First-principles data

TiSrAsF (P4/nmm) was studied in r2SCAN, where its Ti 3d PDOS per atom integrated over occupied states equals 2.9, its DOS-weighted average of E − E_F over occupied Ti 3d states equals -1.87 eV, its As 4s PDOS per atom integrated over occupied states equals 1.7, its DOS-weighted average of E − E_F over occupied As 4s states equals -11.10 eV, its As 4p PDOS per atom integrated over occupied states equals 4.3 and its DOS-weighted average of E − E_F over occupied As 4p states equals -3.02 eV.

Within r2SCAN, AgCaAs (P6₃mc) is found to have an Ag 4d PDOS per atom integrated over occupied states of 9.9, an occupied Ag 4d band center relative to the valence band maximum of -5.56 eV, an As 4s PDOS per atom integrated over occupied states of 1.8, an occupied As 4s band center relative to the valence band maximum of -11.45 eV, an As 4p PDOS per atom integrated over occupied states of 4.7 and an occupied As 4p band center relative to the valence band maximum of -3.03 eV.